Simulation summary

formula & symmetry & functional & result \\
\hline
Ca3ScHf2As6 & C2/m & r2SCAN & volume of the unit cell 550.6 Å³; number of atoms in the cell 24 \\
hexagonal TaAl$_{5}$ & P6$_{3}$22 & MACE-MPA-0 (machine-learned potential) & volume of the unit cell 188.8 Å³; number of atoms in the cell 12; volume per atom 15.73 Å³ \\
tetragonal Ag$_{2}$CuTeS$_{4}$ & I$\bar{4}$ & r2SCAN & volume of the unit cell (Z = 2) 366.9 Å³ \\
MoNi2Al & P4/mmm & MACE-MPA-0 (machine-learned potential) & volume of the unit cell 50.06 Å³; number of atoms in the cell 4 \\
MnCoIn & I4mm & LDA & volume of the unit cell 82.14 Å³; number of formula units Z 2 \\
monoclinic Hg$_{2}$Zn$_{4}$S$_{2}$Te$_{3}$Se & Cm & Stillinger-Weber (force field) & volume of the unit cell (24 atoms) 624.3 Å³ \\
tetragonal Fe$_{4}$Al$_{3}$Si & P4/mmm & r2SCAN & volume of the unit cell 94.72 Å³; number of atoms in the cell 8 \\
trigonal Ca$_{3}$Se$_{2}$Te & P$\bar{3}$m1 & SCAN & volume of the unit cell (Z = 1) 169.0 Å³ \\
rhombohedral In$_{3}$Ga$_{2}$N$_{4}$As & R3m & r2SCAN & volume of the unit cell (hexagonal axes) 480.0 Å³; number of atoms in the cell 30 \\
cubic GeO$_{2}$ & Pa$\bar{3}$ & rigid-ion Morse (force field) & volume of the unit cell 107.1 Å³; number of atoms in the cell 12 \\
cubic BAs & F$\bar{4}$3m & PBE & volume of the unit cell (8 atoms) 112.0 Å³ \\
Sr4Te3S & Pm-3m & PBEsol & volume of the unit cell 272.3 Å³; number of formula units Z 1 \\
rhombohedral TaNb$_{4}$C$_{5}$ & R$\bar{3}$m & PET-OMat-S (machine-learned potential) & volume of the unit cell (hexagonal axes) 341.7 Å³; number of atoms in the cell 30 \\
monoclinic Zr$_{5}$Ti$_{3}$O$_{4}$ & Cm & PBEsol & volume of the unit cell 344.4 Å³; number of formula units Z 2 \\
Ti3VN4 & Pm-3m & r2SCAN & volume of the unit cell 75.12 Å³; number of atoms in the cell 8 \\
rhombohedral BaCuGa$_{2}$ & R$\bar{3}$m & r2SCAN & volume of the unit cell (hexagonal axes, 12 atoms) 285.2 Å³ \\
Na2NbNO6 & R32 & PBEsol & volume of the unit cell (hexagonal axes) 430.0 Å³; number of formula units Z 3 \\
hexagonal CaRh$_{3}$Sn$_{2}$ & P6/mmm & HSE06 & volume of the unit cell 118.0 Å³; number of atoms in the cell 6; volume per atom 19.67 Å³ \\
rock-salt TiN & Fm-3m & WC & volume of the unit cell (8 atoms) 74.85 Å³; volume per atom 9.356 Å³ \\
BeTe & F-43m & PBE & volume of the unit cell 181.9 Å³; number of atoms in the cell 8 \\
hexagonal K$_{2}$Hg$_{2}$BiSb & P$\bar{6}$m2 & PBEsol & volume of the unit cell 210.9 Å³; number of formula units Z 1 \\
rhombohedral Sn$_{4}$Ge$_{3}$Pb$_{3}$ & R3m & PBEsol & volume of the unit cell (hexagonal axes) 988.5 Å³; number of formula units Z 3 \\
simple cubic Sn & - & rev-vdW-DF2 & volume of the unit cell (1 atom) 28.94 Å³ \\
orthorhombic KIn$_{3}$Br$_{4}$ & Cmmm & r2SCAN & volume of the unit cell (Z = 2) 583.0 Å³ \\